DFT results

Formula & Symmetry & Method & Result \\
\hline
Hf₃Zr₂Sn & Cmmm, no. 65 & r2SCAN meta-GGA & unit-cell volume (12 atoms) 267.1 Å³ \\
Sr₂PdSe & R3̄m, no. 166 & r2SCANh & unit-cell volume (hexagonal axes, 12 atoms) 365.0 Å³ \\
YCu2Br6 & C2/m & r2SCAN+rVV10 & unit-cell volume 486.9 Å³; number of atoms in the cell 18 \\
Cr₃Ir & Pm3̄n, no. 223 & DFT (PBEsol) & unit-cell volume 96.95 Å³; number of formula units Z 2 \\